DFT results

Q: What does r²SCAN+rVV10 give for Al2AmCl8 [P2/c]?
A: The electron effective mass along c is 0.43 m_0, the electron mass parallel to the b-axis is 0.53 m_0 and the effective mass of electrons normal to the (100) plane is 1.1 m_0.